Fe2CoCu2Al4 (I4/mmm) by r²SCAN -> calculated density 6.33 g/cm^3, cohesive energy per atom 4.28 eV per atom, DOS(EF) 0.517 per eV per atom
CdGaCl4 (P-1) by rev-vdW-DF2 -> calculated density 3.32 g/cm^3, energy above the lowest-energy combination of other phases 61 meV atom⁻¹
delta-AuSn by r²SCAN -> calculated density 11.39 g/cm^3, energy above the lowest-energy combination of other phases -43 meV atom⁻¹, cohesive energy per atom 3.47 eV per atom, DOS(EF) 0.32 per eV per atom; vs measured: density = 11.74 g/cm³ (δ, NiAs type)
Sr2BiTaO6 (Pmm2) by rev-vdW-DF2 -> calculated density 6.520 g/cm^3, ⟨dNN⟩ 2.103 Å, lattice parameter a 3.985 Å, unit-cell parameter b 7.764 Å, cell length c 5.443 Å, mean distance between the strontium site and the 6 closest atoms 2.697 Å
SiGa (I-4m2) by GGA-PBE -> calculated density 4.658 g/cm^3, ⟨dNN⟩ 2.617 Å, lattice parameter a 5.053 Å, cell length c 2.731 Å, mean distance between the gallium site and the 6 closest atoms 2.655 Å
BaAu2O4 (I41/a) by GGA-PBE -> calculated density 8.92 g/cm^3, energy above the lowest-energy combination of other phases -217 meV atom⁻¹, cohesive energy per atom 4.01 eV per atom
antifluorite potassium selenide by r2SCAN+rVV10 -> calculated density 2.35 g/cm^3, energy above the lowest-energy combination of other phases -174 meV atom⁻¹, cohesive energy per atom 2.81 eV per atom; vs measured: density = 2.29 g/cm³ (cubic, 298 K), cohesive energy = 175 kcal/mol, or 2.53 eV per atom (298 K)
Ti2AlN MAX phase by r2SCAN+rVV10 -> calculated density 4.37 g/cm^3, energy above the lowest-energy combination of other phases -40 meV atom⁻¹, cohesive energy per atom 5.92 eV per atom, DOS(EF) 0.45 per eV per atom; vs measured: density = 4.3 g/cm³